Computed values

| Crystal | Space group | Functional | Result |
|---|---|---|---|
| NiSc₂GeSi | C2/m | r2SCAN | n(Ge 4p) per atom summed over filled states 3.3; occupied Ge 4p band center relative to the Fermi level -2.94 eV; n(Si 3p) per atom summed over filled states 3.2; occupied Si 3p band center relative to the Fermi level -3.51 eV |
| Zn₂Ca₂SiGe | P6̄m2 | HSE06 | volume 22 Å^3/atom |